Calculated properties

When Eu₅Si₃O₁₂F [P1̄, no. 2] is calculated with r2SCAN meta-GGA, the calculated energy gap is 0.0 eV.
We ran HSE06 hybrid DFT on CoNi₃F₄Br₄ [Cm, no. 8] (remark: not the ground state) and found that its calculated energy gap is 3.4 eV.